DFT results

SevenNet-0 (machine-learned potential) run on Cd1 Hg1 O4 Zn2 (R3m, rhombohedral) finished: unit-cell volume (hexagonal axes, 24 atoms) = 356.5 Å³
r2SCAN run on Al5 Ti1 (C2/m, monoclinic) finished: unit cell volume = 191.8 Å³, number of atoms in the cell = 12
SOGGA11 run on Cr1 Hf1 N3 V1 (P3m1, trigonal) finished: unit cell volume = 58.68 Å³, number of formula units Z = 1, volume per atom = 9.779 Å³
PBEsol run on Cr5 Ga2 Ti1 (P-4m2, tetragonal) finished: unit cell volume (Z = 1) = 97.79 Å³
PBE run on tantalum(III) nitride (P63/mmc, hexagonal) finished: unit cell volume (4 atoms) = 42.36 Å³
PBEsol run on cotunnite (plumbous chloride) (Pnma, orthorhombic) finished: cell volume V (12 atoms) = 305.2 Å³
r²SCAN+rVV10 run on Ge1 S1 Se3 (Ama2, orthorhombic) finished: cell volume V = 553.8 Å³, number of formula units Z = 4, volume per atom = 27.69 Å³
HSE06 run on Co1 Ni1 Si2 Ti2 (R3m, rhombohedral) finished: unit cell volume (hexagonal axes) = 258.3 Å³, number of formula units Z = 3
r2SCAN run on As4 Ge1 Sn1 Zn2 (I-4, tetragonal) finished: unit cell volume = 382.4 Å³, number of formula units Z = 2
HSE06 run on Mg4Pt4ZnIn3 (P-43m) finished: unit-cell volume = 247.5 Å³, number of formula units Z = 1
r2SCAN run on BaLuO2Cl (Pnma) finished: cell volume = 388.4 Å³, number of formula units Z = 4
PBE run on Si3 Sn1 (C2/m, monoclinic) finished: cell volume = 381.1 Å³, number of formula units Z = 4